DFT results

[r2SCAN] Rh₃Ta₂ (No. 43): mean Bader basin volume (Ta) = 13.2 Å³, mean Bader basin volume (Rh) = 16.9 Å³
[r2SCAN + SOC] monoclinic double perovskite NbScSr₂O₆, holes in the valence band: Seebeck coefficient at 300 K (doping 1e+18 per cm³) = 792 μV/K, Seebeck coefficient at 300 K (doping 1e+19 per cm³) = 593 μV/K, Seebeck coefficient at 300 K (doping 1e+20 per cm³) = 396 μV/K, Seebeck coefficient at 300 K (doping 1e+21 per cm³) = 202 μV/K
[PET-OMat-S (machine-learned potential)] V5NiSi2 (P-4m2) (remark: without LO-TO splitting): highest zone-center phonon frequency = 372 cm⁻¹
[r2SCAN] Al₂Zn₄Ti₃ (No. 12): permittivity at 633 nm (ε1) = 1.5, permittivity at 633 nm (ε2) = 16